At the r2SCAN level, MnFeGa2 (Pmmm) shows a ΔE_f of -0.17 eV/atom.

At the r2SCAN+SOC level, Sr4ZrPb3O12 (P-1) (-1.6% biaxial strain in the (010) plane) shows a calculated E_g^dir of 1.807 eV.

According to r2SCAN, Na3Sc2TiS6 (C2/m) has an electron density-of-states effective mass of 2.3 m_0, a N_C (300 K) of 8.5e+19 cm⁻³, a ΔE to next CB (same spin) of 0.07 eV, a hole eff. mass of 30 m_0, a hole DOS mass m_dh of 15 m_0 and a N_v at 300 K of 1.4e+21 cm⁻³.

According to r2SCAN with spin–orbit coupling, holes in K2SnCl6 (P21/c) has a thermopower S with 1e+18 carriers/cm³ at 300 K of 733 uV/K, a thermopower S with 1e+19 carriers/cm³ at 300 K of 535 uV/K, a thermopower S with 1e+20 carriers/cm³ at 300 K of 337 uV/K and a thermopower S with 1e+21 carriers/cm³ at 300 K of 145 uV/K.

According to HSE06, FeV4O12 (P1) has a max abs(m) in Fe atomic spheres of 4.01 Bohr magnetons, a max abs(m) in O atomic spheres of 0.66 Bohr magnetons and a max abs(m) in V atomic spheres of 0.15 Bohr magnetons.

According to r2SCAN shifted to the HSE06 gap, RbDyW2O8 (P-3m1) (remark: 4f levels left out) has an energy at which direct absorption first reaches 1 per micrometre of 6.28 eV, a calculated onset–gap separation (E_onset − E_gap) of 0.11 eV, an energy at which direct absorption first reaches 10 per micrometre of 6.50 eV, a direct absorption coefficient at 589 nm of 0.00 per μm and an ideal solar cell efficiency for a 0.5 μm thick absorber with direct absorption only of 0.0 %.

According to r2SCAN+rVV10, cubic InAs (110) deposited on cubic Xe (110) has an interface separation energy of 0.210 J/m2, a closest atomic contact across the interface of 3.66 angstrom and an interface dipole (ID) of 0.481 eV.

According to r2SCAN, CoNiGa2 (P4/mmm) has a volume of 11.8 Å^3/atom.

According to r2SCAN, CoGa2Al (Cmcm) has a d_NN(Co–Ga) of 2.44 angstrom and a d_NN(Co–Al) of 2.49 angstrom.

According to r2SCAN+rVV10, 40.8Al2O3-39.4SiO2-19.7CaO glass (mol%) (remark: a learned potential made the glass) has a ρ of 2.82 g/cm3.

At the r2SCAN level, Ce on Ta's site in amorphous Ta2O5 (mean over sites, Fermi level at the valence band's top, against fcc Ce and bcc Ta) (remark: the same calculation in HSE06 failed its lab check; a learned potential made the glass) shows a formation energy in charge state 0 of 1.55 eV, a formation energy in charge state -1 of 1.91 eV and a formation energy in charge state -2 of 4.73 eV.

According to r2SCAN, Zr6TiPd (I4/mmm) has an electric field gradient (EFG) V_zz at titanium nuclei of -2.77 ×10²¹ V/m², a titanium electric field gradient (EFG) asymmetry parameter of 0.00, an absolute value of eQV_zz/h at the titanium nucleus of 16.6 MHz, a highest-frequency Ti NQR line of 3.55 MHz, an electric field gradient (EFG) V_zz at palladium nuclei of 3.82 ×10²¹ V/m² and a palladium electric field gradient (EFG) asymmetry parameter of 0.00.

At the r2SCAN+rVV10 and r2SCAN level, CaPS4 (P-1) shows an electron–LO-phonon coupling constant α_e of 2.20, an E_b (electron polaron) of 79 meV, an electron effective mass including polaronic renormalisation of 2.7 m_0 and an average LO phonon energy of 35 meV.

At the r2SCAN level, Pt3Cu4 (R3) shows a lightness (L*) of 83, an a* (CIELAB colour) of 1, a colour coordinate b* of 3 and a chroma C* of 3.

According to r2SCAN+rVV10, MoO3-II (P21/m) (at 600 K) has a median phonon group velocity (heat-carrying modes, κ_max direction) of 3.1 km s⁻¹ and a median relaxation time of heat-carrying phonons along the highest-κ direction of 2.3 ps.

According to r2SCAN, SrAu3Zn2 (P6/mmm) has an electric field gradient (EFG) V_zz at strontium nuclei of 3.75 ×10²¹ V/m², a strontium electric field gradient (EFG) asymmetry parameter of 0.00, an absolute value of eQV_zz/h at the strontium nucleus of 27.7 MHz, a highest-frequency Sr NQR line of 4.61 MHz, an electric field gradient (EFG) V_zz at zinc nuclei of -3.69 ×10²¹ V/m² and a zinc electric field gradient (EFG) asymmetry parameter of 0.00.

According to HSE06, La2TeF4 (10-11) (R-3m) (F-terminated, with La beneath, from the bulk band edges) has a valence band maximum below the vacuum level of 4.93 eV.

At the r2SCAN level, CaRhO3 (Cmcm) shows an O a-axis RMS displacement at 298 K of 0.070 angstrom, a b-axis RMS displacement of O at 298 K of 0.073 angstrom and a √⟨u_c²⟩ of O at 298 K of 0.071 angstrom.

At the r2SCAN level, Tl3SrZn2F9 (P-3m1) shows a CBM effective mass of 0.51 m_0.

At the PBEsol level, LiNO2 (Imm2) (remark: without LO-TO splitting) shows a maximum zone-center phonon frequency (no LO-TO splitting) of 1359 cm^-1.

According to r2SCAN, Y2NiAl7 (I4_1md) has an elastic constant C11 of 150 GPa, an elastic constant C12 of 42.3 GPa, an elastic constant C13 of 69.7 GPa, an elastic constant C33 of 139 GPa, an elastic constant C44 of 57.9 GPa and an elastic constant C66 of 50.3 GPa.

According to r2SCAN, CePtCd (P-62m) has an average net Bader charge per Ce atom of 1.50 e, an average net Bader charge per Pt atom of -1.48 e and an average net Bader charge per Cd atom of -0.01 e.

According to r2SCAN+rVV10, the (101) surface of CdBeTe2 (I-42d) (ending in half a plane of Te over Cd) has an unoccupied surface-state position below the conduction band edge of 0.10 eV and a mean in-plane tensile surface stress of 0.2 N/m.

At the r2SCAN level, CaLa(O2)2F (Cmcm) shows a mass density of 4.66 g/cm3, an E_hull (compound itself excluded from the hull) of 120 meV per atom and an atomisation energy per atom of 5.21 eV/atom.

At the r2SCAN+rVV10 level, Ag2IF·H2O (P2_1) shows an electron density-of-states effective mass of 0.28 m_0, a N_C (300 K) of 3.8e+18 cm⁻³, an energy separation to the next conduction band of 1.74 eV, a hole eff. mass of 0.93 m_0, a hole DOS mass m_dh of 1.7 m_0 and a N_v at 300 K of 5.5e+19 cm⁻³.

According to LDA, TiWGe4 (F222) has a volume of 14.9 Å^3/atom.

According to r2SCAN, C14 ZrAl2 (P63/mmc) has a bulk modulus B_0 of 122 GPa.

According to r2SCAN, LuAg2ScO4 (P-3m1) has a volume of 14.7 Å^3/atom.

According to r2SCAN, ZrTi7N8 (Fm-3m) (at 300 K) (remark: metallic, and in good metals electrons carry most of the heat; the lattice part leaves out scattering by electrons, so may be too high) has a κ_el at 300 K from the Wiedemann–Franz relation of 36 W/(m·K), a phonon thermal conductivity (κ_ph) of 37 W/(m·K), a lattice thermal conductivity without isotope scattering of 42 W/(m·K), a κ_lat (grain size 100 nm) of 14 W/(m·K), a thermal diffusivity of the lattice of 12 mm²/s, a ρc_v of 3.16 MJ/(m³ K) and an anharmonic phonon line width in % of frequency (heat-capacity-weighted average) of 1.3.

At the r2SCAN+rVV10 level, Tl4Br3F2 (C2/m) shows a reflectance (λ = 450 nm) of 10 %, a reflectance (λ = 550 nm) of 11 %, a reflectance (λ = 633 nm) of 18 % and a reflectance (λ = 650 nm) of 18 %.

According to HSE06, F on Se's site in Zn3TeSe2 (Cc) (site 4a at 0.39 0.25 0.63) has a trap level E_t − E_v (+/-) of 1.69 eV and a trap depth E_c − E_t (+/-) of 0.58 eV.

According to r2SCAN, Nb12GaSn3 (Pmmm) has a 4d orbital population per Nb atom (occupied states) of 4.3, a band center ε_4d − E_F of occupied Nb states of -1.80 eV, a 4s orbital population per Ga atom (occupied states) of 1.0, a band center ε_4s − E_F of occupied Ga states of -6.97 eV, a 4p orbital population per Ga atom (occupied states) of 2.3 and a band center ε_4p − E_F of occupied Ga states of -2.55 eV.